Calculated properties

the study of a defect in DD-RSH-CAM (with r2SCAN's lattice and size correction) gives the P$_{\mathrm{i}}$ defect in CdMgSi$_2$As$_4$ (I$\bar{4}$, tetragonal) a donor level below the CBM (DD-RSH-CAM) of 1.13 eV, a defect acceptor ionization energy E$_A$ − E$_V$ from DD-RSH-CAM of 1.02 eV and a depth of the deepest CTL from the closest band edge (DD-RSH-CAM functional) of 0.92 eV.

the study of a defect in DD-RSH-CAM (with r2SCAN's lattice and size correction) predicts that the H$_{\mathrm{i}}$ defect in ilmenite-type magnesium metagermanate (R$\bar{3}$, rhombohedral) has a donor level below the CBM (DD-RSH-CAM) of 1.28 eV, a defect acceptor ionization energy E$_A$ − E$_V$ from DD-RSH-CAM of 6.58 eV, a depth of the deepest CTL from the closest band edge (DD-RSH-CAM functional) of 1.28 eV and a DD-RSH-CAM formation energy of H_i⁺ at the VBM referenced to H$_2$ gas of -3.51 eV.

the study of a defect in DD-RSH-CAM (with r2SCAN+rVV10's lattice and size correction) gives the Kr$_{\mathrm{Bi}}$ defect in Bi$_3$Sr$_5$N (I4/mcm, tetragonal) a donor level below the CBM (DD-RSH-CAM) of 0.16 eV and a depth of the deepest CTL from the closest band edge (DD-RSH-CAM functional) of 0.16 eV.